Calculated properties

We ran PBEsol+DMFT on a Zn atom occupying an Al lattice site in monoclinic La2FeAlO6 [No. 12] (1 in every 4 substituted) (remark: not the ground state) and found that its largest local d moment surviving at long times in the paramagnet is 4.649 μ_B and its max. d-shell μ_inst is 4.681 μ_B.

When LaRuB2 [Cmcm] is calculated with DFT-r2SCAN, the formation energy from the elements is -0.46 eV per atom.

We ran r2SCAN+rVV10 with HSE06 band edges on a Te vacancy in tetragonal AgHg2AlTe4 [No. 121] (growth conditions most conducive to defect formation) and found that its formation energy with the Fermi level at midgap is 1.39 eV.

When monoclinic Ni4AlGe3 [No. 8] is calculated with DFT-r2SCAN, the ħω_p is 4.84 eV, the root-mean-square Fermi velocity is 5.10 ×10⁵ m/s, the product of resistivity and mean free path is 11.4 ×10⁻¹⁶ Ω m², the ωp,min is 3.71 eV, the maximum plasma frequency is 6.22 eV and the best-axis ρλ is 7.79 ×10⁻¹⁶ Ω m².

When In2TeO6 [P321] is calculated with r2SCAN + SOC, the spin-splitting energy ΔE (VB) is 7 meV and the spin splitting of the conduction band is 0.00 meV.

We ran DFT-HSE06 on a Cd atom occupying an In lattice site in tetragonal SrIr2In2 [No. 139] (1 in every 10 substituted) and found that its substitutional energy is 0.62 eV.

We ran r2SCAN+rVV10 on a (2 1 0) slab of orthorhombic ordered CdTe0.5S0.5 [No. 33] and found that its surface energy γ is 0.42 J m-2.

When a S vacancy in orthorhombic CdBeS2 [No. 33] (Wyckoff position 4a (0.11, 0.15, 0.59)) is calculated with r2SCAN with HSE06 band edges (remark: further charges may be stable), the transition level (+2/0) above Ev is 1.53 eV, the transition level (+2/0) below Ec is 2.06 eV, the transition level (0/-2) above Ev is 3.60 eV and the transition level (0/-2) below Ec is 0.00 eV.

When EuRh2Ge2 [I4/mmm] is calculated with DFT-r2SCAN (remark: metallic, and in good metals electrons carry most of the heat), the bulk-to-shear modulus ratio is 1.62, the longitudinal wave speed cL is 4.63 km/s, the speed of sound (transverse waves) is 2.69 km/s, the Debye-averaged speed of sound is 2.99 km/s, the Debye temp. is 337 K and the minimum lattice thermal conductivity κ_min is 0.80 W/m·K.

We ran r2SCAN+D4 on tetragonal CuZn2AlS4 [No. 82] and found that its direction-averaged hole mass mh (harmonic mean) is 0.685 m₀.

When tetragonal Rb2PdF5 [No. 123] (biaxial ε∥ = +2.4%, (100) plane) is calculated with DFT-r2SCAN (remark: without LO-TO splitting), the ω_max(Γ) is 540 cm⁻¹.

We ran DFT-r2SCAN on hexagonal YNbN2 [No. 194] and found that its elastic constant C11 is 452 GPa, its elastic constant C12 is 142 GPa, its elastic constant C13 is 128 GPa, its elastic constant C33 is 524 GPa and its elastic constant C44 is 170 GPa.